Computed values

With r2SCAN meta-GGA, we obtain for Ti8GeSi7 (P-1, no. 2) a volume of the unit cell of 476.2 Å³ and a number of formula units Z of 2.
Calculations on alpha-CsPbI3 with DFT (PBE) yield a volume of the unit cell of 263.2 Å³ and a number of atoms in the cell of 5.
Calculations on Mg4Rh (Pbam, no. 55) with r2SCAN meta-GGA yield a volume of the unit cell (Z = 2) of 201.1 Å³ and a volume per atom of 20.11 Å³.
Calculations on LaPtAlGe (Cmcm, no. 63) with DFT (PBEsol) yield a volume of the unit cell of 330.6 Å³ and a number of atoms in the cell of 16.
With r2SCAN+U, we obtain for zircon GdVO4 a volume of the unit cell of 330.2 Å³, a number of atoms in the cell of 24 and a volume per atom of 13.76 Å³.
With HSE06 hybrid DFT, we obtain for MnRu2Sn (P4/mmm, no. 123) a volume of the unit cell of 60.37 Å³, a number of formula units Z of 1 and a volume per atom of 15.09 Å³.
Calculations on In3N2As (P3m1, no. 156) with AM05 yield a volume of the unit cell of 117.9 Å³, a number of atoms in the cell of 6 and a volume per atom of 19.64 Å³.
Calculations on TiNbPd4 (Cmmm, no. 65) with SOGGA yield a volume of the unit cell of 181.2 Å³ and a number of atoms in the cell of 12.
With r2SCAN meta-GGA, we obtain for cubic La2O3 a volume of the unit cell of 1473 Å³, a number of formula units Z of 16 and a volume per atom of 18.42 Å³.
With r2SCAN meta-GGA, we obtain for KPd2 (P63/mmc, no. 194) a volume of the unit cell (Z = 4) of 242.2 Å³ and a volume per atom of 20.18 Å³.
Calculations on ordered Sn0.25Si0.75 (P3m1, no. 156) with DFT (PBE) yield a volume of the unit cell (4 atoms) of 96.16 Å³.
With mBEEF, we obtain for IrIn2 (I4/mcm, no. 140) a volume of the unit cell (12 atoms) of 237.8 Å³ and a volume per atom of 19.81 Å³.
With DFT (PBE), we obtain for Cr3Re2 (I4/mmm, no. 139) a volume of the unit cell of 129.5 Å³, a number of atoms in the cell of 10 and a volume per atom of 12.95 Å³.
Calculations on Na3VOS3 (R3m) with r2SCAN+rVV10 yield a volume of the unit cell (hexagonal axes) of 469.2 Å³ and a number of atoms in the cell of 24.
Calculations on Dy2InGe2 (P4/mbm, no. 127) with r2SCAN meta-GGA yield a volume of the unit cell of 225.1 Å³ and a number of atoms in the cell of 10.
With r2SCAN+D4, we obtain for ScSeI (Pmmn, no. 59) a volume of the unit cell of 188.3 Å³ and a number of formula units Z of 2.